Computed values

We ran PET-OMAD-S (machine-learned potential) on Ca2CuZn4Ge3 [P-4m2] and found that its stiffness matrix element C44 is 11.12 GPa, its Voigt-Reuss-Hill Poisson ratio ν_VRH is 0.354, its polycrystalline longitudinal sound velocity is 4.139 km s⁻¹, its speed of sound (shear waves, polycrystal) is 1.965 km s⁻¹ and its θ_D^el is 251.9 K. When TaCoCu₄ [F4̄3m] is calculated with hybrid DFT (HSE06), the cell volume per atom is 12.3 Å³/atom.